Computed values

Within r2SCAN shifted to the HSE06 gap, NaCeO(AsO4) (C2/c) is found to have a n(0) of 1.80, an electronic part of the relative permittivity (εel) of 3.24, a refractive index n (λ = 589 nm) of 1.84, a static electronic birefringence of 0.170, a birefringence at 589 nm of 0.188 and a Vd of 28.